DFT results

Calculations on trigonal TaWCO in No. 156 with DFT (PBE) yield a unit cell volume of 51.52 Å³, a number of formula units Z of 1 and a volume per atom of 12.88 Å³. With DFT-LDA, we obtain for C11b Hf₂Cu a conventional cell volume of 104.7 Å³ and a number of atoms in the cell of 6. Calculations on triclinic BGGS in No. 1 with HSE06 hybrid DFT yield a cell volume (10 atoms) of 239.0 Å³. Calculations on MnReO3F2 in Cmcm with PBE+U yield a conventional cell volume of 386.4 Å³ and a number of atoms in the cell of 28. Calculations on rhombohedral NaAlPb₂O₆ in No. 146 with HSE06 hybrid DFT yield a cell volume (hexagonal axes, 30 atoms) of 363.7 Å³ and a volume per atom of 12.12 Å³. Calculations on tetragonal GeBi₂Se₂Te₂ in No. 119 with PET-OMAD-S (machine-learned potential) yield a conventional cell volume (14 atoms) of 422.7 Å³. Calculations on tetragonal zinc germanate in No. 122 with PET-OMat-S (machine-learned potential) yield a unit cell volume (Z = 4) of 353.8 Å³ and a volume per atom of 12.64 Å³. With r2SCAN meta-GGA, we obtain for cubic K₃InBrCl₃ in No. 221 a conventional cell volume of 261.8 Å³ and a number of formula units Z of 1.